- Pd8In2Ga (space group Immm): r²SCAN imaginary part of the dielectric constant due to interband transitions at 3 eV 9.3, imaginary part of the dielectric constant due to interband transitions at 5 eV 5.0
- Mg4NiSn (space group No. 71): r²SCAN unscreened Drude plasma energy 3.21 eV, minimum unscreened plasma energy over polarizations 2.85 eV, energy of the lowest plasmon mode 12.29 eV, LSPR quality factor −ε′/ε″ (λ = 633 nm) 0.32, solar absorptivity of the opaque material 34 %, visible transmittance T_vis at a film thickness of 10 nm 14 %
- IrSb2 (space group No. 14), H interstitial defect, in the growth regime where the defect forms most readily: r²SCAN with HSE06 band edges (remark: further charges may be stable) defect formation energy of the +1 charge state for E_F at the valence band edge 1.03 eV, defect formation energy of the 0 charge state for E_F at the valence band edge 1.75 eV, defect formation energy of the -1 charge state for E_F at the valence band edge 2.30 eV
- Sn2OH2 (space group No. 12): rVV10 wavenumber of the lowest-lying optical phonon at the Brillouin zone centre (negative if imaginary) 43.90 cm-1